r²SCAN gives a neutral C vacancy in siderite (FeCO3) (space group R-3c) (30-atom cell) a net spin moment of the cell of 28 μB and a largest spin moment on one atom of 3.566 μB.